BaAg<sub>3</sub>Ga in Fmm2
functional: r2SCAN meta-GGA
unit cell volume (20 atoms): 482.0 Å³

HfVSe<sub>4</sub> in Cmmm
functional: DFT (PBEsol)
conventional cell volume: 273.8 Å³
number of formula units Z: 2